DFT results

Fe2O(SO4)2 in Cmce
functional: Meep, on r²SCAN+U with the gap of HSE06
wire-grid extinction ratio (ER) at λ = 248 nm: 16.7 dB
TM transmittance of the wire-grid polarizer at 248 nm: 56 %

Ba(OH)Br in P63mc
functional: r2SCAN
ab-plane hole mass: 6.1 m_0
mh* (∥ c): 5.2 m_0

LiAgGa2Te4 in I-4, temp. 300 K
functional: r²SCAN+rVV10
intragrain lattice thermal conductivity along a for a grain size of 100 nm: 1.5 W/mK
single-grain lattice thermal conductivity κl (b axis, 100 nm grain): 1.5 W/mK
c-axis lattice thermal conductivity of a single 100 nm grain: 1.3 W/mK

GaAl3P3N in Pmm2
functional: OFR2
reciprocal of the direction-averaged inverse hole effective mass: 0.349 m_0

4H-SiC, (As_Si + Si_C) complex
functional: r2SCAN
remark: As_Si–Si_C can rearrange into a lower defect
metastable trap level Et − Ev (-/0): 2.64 eV

Rh2PdInB in P4/mmm
functional: r2SCAN
real relative permittivity (n² − k²) at 633 nm: -0.97
imaginary permittivity ε″ at 633 nm: 21

orthorhombic Sr2Ge (100) on cubic ZnS (110), coincidence cell 2
functional: r²SCAN+rVV10 with HSE06 band edges
valence band discontinuity ΔEv (positive if higher in Sr2Ge): 1.81 eV
conduction band discontinuity ΔEc (positive if higher in Sr2Ge): -0.810 eV

Ba3Ga2As4 in C2/m
functional: HSE06
calculated smallest direct band-gap energy Eg,dir: 0.26 eV
calculated band gap with SOC: 0.20 eV
calculated lowest direct bandgap including spin-orbit interaction: 0.25 eV

Ba3(VO)2(PO4)4 in P-1, Si on V's site
functional: r²SCAN with HSE06 band edges
FWHM at 300 K of the luminescence from hole capture by a centre of charge -1: 0.70 eV

BiCrWO6 in P42nm, temp. 300 K
functional: r²SCAN+U
median mean free path (MFP) of heat-conducting phonons: 11 nm
median velocity of the phonons responsible for heat conduction: 2.3 km s⁻¹
κ-weighted median phonon relaxation time: 4.7 ps

Li3Cu2O4 in C2/m
functional: r2SCAN
energy above the ground-state hull: 8 meV atom⁻¹
cohesive energy per atom: 4.08 eV per atom
volumetric mass density: 4.04 g/cc

CaLaGa in P63/mmc
functional: r2SCAN
calculated VBM–CBM gap: 0.00 eV

YScNiCu in Amm2
functional: r2SCAN
Im ε_inter at ħω = 0.5 eV: 67
Im ε_inter at ħω = 0.75 eV: 55
Im ε_inter at ħω = 1 eV: 33
Im ε_inter at ħω = 1.25 eV: 25
Im ε_inter at ħω = 1.5 eV: 20
Im ε_inter at ħω = 2 eV: 16

SiAsSe in Pnna
functional: r²SCAN+rVV10
rms displacement of Si along the a axis at 298 K: 0.095 angstrom
RMS atomic displacement (Si, b axis, 298 K): 0.095 angstrom
Si c-axis RMS displacement at 298 K: 0.124 angstrom
rms displacement of As along the a axis at 298 K: 0.099 angstrom
RMS atomic displacement (As, b axis, 298 K): 0.100 angstrom
As c-axis RMS displacement at 298 K: 0.119 angstrom

Mn7Al12 in P-1
functional: r2SCAN
d(log moment)/d(log volume): 1.36
B: 95.7 GPa

Ti2Ni3Rh3 in Pmmm
functional: r2SCAN
Im ε_inter at ħω = 0.5 eV: 34
Im ε_inter at ħω = 0.75 eV: 32
Im ε_inter at ħω = 1 eV: 30
Im ε_inter at ħω = 1.25 eV: 34
Im ε_inter at ħω = 1.5 eV: 40
Im ε_inter at ħω = 2 eV: 51

Co3Pd9Te8 in C2
functional: r2SCAN
largest local moment: 1.77 μ_B
saturation magnetization: 0.03 T
abs((N_↑ − N_↓)/(N_↑ + N_↓)) at EF: 5 %
ferromagnetic stabilization energy relative to the lowest competing magnetic order: -25 meV per magnetic atom

Cu3GaS4 in I-42m
functional: r2SCAN
calculated VBM–CBM gap: 0.00 eV

Ca2Co2Ge2C in C2/m
functional: r2SCAN
maximum ρλ over the transport axes: 55.5 ×10⁻¹⁶ Ω m²

HgSn3SbAs in P21/m
functional: r²SCAN+rVV10
remark: metallic, and in good metals electrons carry most of the heat
ratio of bulk modulus to shear modulus: 2.62
longitudinal speed of sound: 3.21 km s⁻¹
transverse elastic wave velocity vt: 1.62 km s⁻¹
mean sound velocity vm: 1.81 km s⁻¹
Debye temperature TD: 181 K
minimum phonon thermal conductivity: 0.40 W/mK

BiAlO3 in Pmc21, temp. 300 K
functional: r2SCAN
median group velocity vg of the heat carriers in the direction of maximum thermal conductivity: 2.5 km s⁻¹
median lifetime of heat-carrying phonons along the direction of highest thermal conductivity: 8.4 ps

BaPd4Si2 in P42/mnm
functional: r2SCAN
stiffness coefficient c11: 132 GPa
stiffness coefficient c12: 95.7 GPa
stiffness coefficient c13: 103 GPa
stiffness coefficient c33: 166 GPa
stiffness coefficient c44: 62.6 GPa
stiffness coefficient c66: 48.3 GPa

Cd4Mg2Se3STe2 in C2
functional: PBEsol
θD from elastic constants: 187.6 K
reciprocal of the direction-averaged inverse hole effective mass: 0.271 m_0

SnGe9 in Cm, P_Ge (site 4 of 5), substituted fraction x = 1/27
functional: PBEsol
substitutional energy: 0.51 eV

Cu2CdSnTe2S2 in C2, temperature: 300
functional: HSE06
maximum directional lattice thermal conductivity κ_lat at T = 300 K (BTE with HSE06 force constants): 4.15 W/mK
average isotopically pure lattice thermal conductivity at 300 K (BTE, HSE06): 4.03 W/mK
fractional four-phonon scattering rate Γ4/Γ_tot of heat-carrying phonons at 300 K from the HSE06 Boltzmann transport equation (BTE): 15.4 %
phonon mean free path at 50% cumulative lattice thermal conductivity at 300 K (BTE, HSE06): 123.8 nm
κL along a at 300 K (HSE06, BTE): 4.02 W/mK
phononic thermal conductivity κph parallel to the crystallographic b axis at 300 K from the BTE at the HSE06 level: 4.13 W/mK

AgNb2PS10 in C2/c
functional: r²SCAN+rVV10
m* of holes at 6° from the c-axis: 7.3 m_0
mh* along b: 15 m_0
mh* (6° from a*): 20 m_0

HoNi2Si2 in I4/mmm
functional: r2SCAN
real relative permittivity (n² − k²) at 633 nm: -1.8
imaginary permittivity ε″ at 633 nm: 9.8

CaRuN3 in P2/m
functional: r2SCAN
net spin moment: 0.00 μB per atom

phase III TlNO3
functional: r2SCAN
stiffness coefficient c11: 43.7 GPa
stiffness coefficient c12: 18.6 GPa
stiffness coefficient c13: 25.9 GPa
stiffness coefficient c22: 47.1 GPa
stiffness coefficient c23: 18.2 GPa
stiffness coefficient c33: 41.0 GPa

Sc4InSiC2 in P-6m2
functional: r2SCAN
real relative permittivity (n² − k²) at 633 nm: -3.3
imaginary permittivity ε″ at 633 nm: 14

BaPd4Ga6 in P-6m2
functional: r2SCAN
a* − b*: -12.9

Hg2PdNpO6 in C2/m
functional: r2SCAN
energy separation to the next valence band of the same spin: 0.00 eV